Formula  Space group  Functional  Result
Tl2TeCl6  Fm-3m  r2SCAN  conventional cell volume 1046 Å³; number of formula units Z 4
Sb2Al2PAs3  R3m  PBEsol  volume of the unit cell (hexagonal axes, 24 atoms) 631.8 Å³; volume per atom 26.32 Å³
lithium calcium titanium oxide (Li2CaTiO4)  Pmn2_1  r2SCAN  volume of the conventional unit cell 188.8 Å³; number of formula units Z 2; volume per atom 11.80 Å³
scandium indium aluminum nitride (ScIn2Al3N6)  Cm  PBE  cell volume (24 atoms) 311.0 Å³
intermetallic LiMg2  P6_3/mmc  MEAM (force field)  volume of the conventional unit cell (6 atoms) 130.0 Å³
Ba2LuBiO6  Fm-3m  r2SCAN  volume of the unit cell (Z = 4) 621.2 Å³; volume per atom 15.53 Å³
vanadium technetium iodide (VTcI6)  P4_2/m  r2SCAN+rVV10  conventional cell volume 572.3 Å³; number of formula units Z 2
cesium scandium tin sulfide (CsScSnS4)  P-1  HSEsol  volume of the unit cell 394.2 Å³; number of formula units Z 2